DFT results

- cubic Sc2TcCo (space group Fm-3m, cubic): r2SCAN largest atomic moment 1.36 μB, magnetisation 0.00 T, size of the spin polarisation at Fermi level 0.0 %, lead of parallel spins over the best other order -175 meV per magnetic atom
- hexagonal YSe (space group P-6m2, hexagonal): r2SCAN largest atomic moment 0.32 μB, magnetisation 0.21 T, size of the spin polarisation at Fermi level 20 %, lead of parallel spins over the best other order 26.8 meV per magnetic atom